LaRu2PdGa4 [R-3m]; r²SCAN; magnitude of the Ru quadrupole coupling constant 6.53 MHz; highest zero-field quadrupole resonance frequency of the Ru nuclei 1.96 MHz; principal component of the electric field gradient at the palladium site -0.54 ×10²¹ V/m²; EFG asymmetry parameter η at the Pd site 0.00; magnitude of the Pd quadrupole coupling constant 8.63 MHz; highest zero-field quadrupole resonance frequency of the Pd nuclei 2.59 MHz
Pd2MgLaSi2 [P-3m1, No. 164]; r²SCAN; magnitude of the Mg quadrupole coupling constant 3.90 MHz; highest zero-field quadrupole resonance frequency of the Mg nuclei 1.17 MHz; principal component of the electric field gradient at the palladium site 3.24 ×10²¹ V/m²; EFG asymmetry parameter η at the Pd site 0.00; magnitude of the Pd quadrupole coupling constant 51.7 MHz; highest zero-field quadrupole resonance frequency of the Pd nuclei 15.5 MHz
LaRuIr2Ga4 [R-3m]; r²SCAN; magnitude of the Ru quadrupole coupling constant 36.6 MHz; highest zero-field quadrupole resonance frequency of the Ru nuclei 11.0 MHz
Mn4ScP2 [P42/mnm, No. 136]; r²SCAN; magnitude of the Mn quadrupole coupling constant 29.3 MHz; highest zero-field quadrupole resonance frequency of the Mn nuclei 8.71 MHz; principal component of the electric field gradient at the phosphorus site 1.81 ×10²¹ V/m²; EFG asymmetry parameter η at the P site 0.31
SnAl2Na2S6 [C2/m, No. 12]; r²SCAN; magnitude of the Al quadrupole coupling constant 0.811 MHz; highest zero-field quadrupole resonance frequency of the Al nuclei 0.242 MHz; principal component of the electric field gradient at the tin site -4.03 ×10²¹ V/m²; EFG asymmetry parameter η at the Sn site 0.18
AlNa3Sb2 [Ibam, No. 72]; r2SCAN+rVV10; magnitude of the Sb quadrupole coupling constant 197 MHz; highest zero-field quadrupole resonance frequency of the Sb nuclei 59.1 MHz
Zr2CuGe [P21/m]; r²SCAN; magnitude of the Ge quadrupole coupling constant 4.13 MHz; highest zero-field quadrupole resonance frequency of the Ge nuclei 0.675 MHz
calcite-type VBO3; r2SCAN+U; magnitude of the B quadrupole coupling constant 2.81 MHz; highest zero-field quadrupole resonance frequency of the B nuclei 1.41 MHz; principal component of the electric field gradient at the oxygen site -6.57 ×10²¹ V/m²; EFG asymmetry parameter η at the O site 0.51; magnitude of the O quadrupole coupling constant 4.07 MHz; highest zero-field quadrupole resonance frequency of the O nuclei 1.17 MHz
Pd5Ba2Ge4 [Fmmm, No. 69]; r²SCAN; magnitude of the Ge quadrupole coupling constant 23.9 MHz; highest zero-field quadrupole resonance frequency of the Ge nuclei 3.75 MHz
beta-BiKP2Se6; r2SCAN+rVV10; magnitude of the Bi quadrupole coupling constant 89.1 MHz; highest zero-field quadrupole resonance frequency of the Bi nuclei 14.2 MHz
ordered Ta1.5Nb0.5Ru [Cmmm, No. 65]; r²SCAN; magnitude of the Ru quadrupole coupling constant 66.7 MHz; highest zero-field quadrupole resonance frequency of the Ru nuclei 20.0 MHz
Ir2CrMo [Pmm2, No. 25]; r²SCAN; magnitude of the Cr quadrupole coupling constant 5.37 MHz; highest zero-field quadrupole resonance frequency of the Cr nuclei 2.85 MHz
CaSeHI [P63mc, No. 186]; r2SCAN+rVV10; magnitude of the H quadrupole coupling constant 0.123 MHz; highest zero-field quadrupole resonance frequency of the H nuclei 0.092 MHz; principal component of the electric field gradient at the selenium site 36.8 ×10²¹ V/m²; EFG asymmetry parameter η at the Se site 0.00; principal component of the electric field gradient at the iodine site -4.18 ×10²¹ V/m²; EFG asymmetry parameter η at the I site 0.00
Pt5Ru4V4 [I4/m, No. 87]; r²SCAN; magnitude of the Ru quadrupole coupling constant 26.4 MHz; highest zero-field quadrupole resonance frequency of the Ru nuclei 7.36 MHz
AuCuRhY [Pmmm, No. 47]; r²SCAN; magnitude of the Cu quadrupole coupling constant 16.2 MHz; highest zero-field quadrupole resonance frequency of the Cu nuclei 8.14 MHz
MnGeON [P4/nmm]; r2SCAN+rVV10; magnitude of the Ge quadrupole coupling constant 48.1 MHz; highest zero-field quadrupole resonance frequency of the Ge nuclei 8.02 MHz; principal component of the electric field gradient at the oxygen site -1.60 ×10²¹ V/m²; EFG asymmetry parameter η at the O site 0.00; magnitude of the O quadrupole coupling constant 0.993 MHz; highest zero-field quadrupole resonance frequency of the O nuclei 0.298 MHz